First-principles data

* Pd7Au3 (C2/m): EAM (force field) volume of the conventional unit cell (Z = 2) 307.7 Å³, volume per atom 15.39 Å³